Computed values

We ran DFT (r2SCAN) on Hf9InSn2 (space group P4/mmm) and found that its interband ε2 (0.5 eV) is 79, its interband ε2 (0.75 eV) is 53, its interband ε2 (1 eV) is 48, its interband ε2 (1.25 eV) is 41, its interband ε2 (1.5 eV) is 32 and its interband ε2 (2 eV) is 16.